DFT results

Compound	Space group	Theory	Result
Fe2Rh5Pt	I4/mmm	PET-OMat-S (machine-learned potential)	volume of the unit cell (16 atoms) 222.3 Å³
Pd5SnGe	P4/mmm	DFT (PBEsol)	volume of the unit cell (7 atoms) 110.7 Å³